With r²SCAN, we obtain for the terbium rhenium boride Tb3ReB7 in Cmcm, #63 an electrical resistivity due to phonon scattering at room temperature in the direction of highest conductivity, calculated with r²SCAN of 107.68 micro-ohm cm, a r2SCAN electrical resistivity anisotropy ratio (max/min) of 1.81, an electrical resistivity due to phonon scattering at 77 K, calculated with Ziman's formula and the r2SCAN functional of 15.48 micro-ohm cm, a temperature coefficient of the phonon-limited resistivity at room temperature in r2SCAN of 0.434 % per K, an electron transport lifetime τtr at room temperature (Drude model, r2SCAN) of 10.6 fs and an unscreened plasma frequency ωp from the r²SCAN functional of 1.79 eV.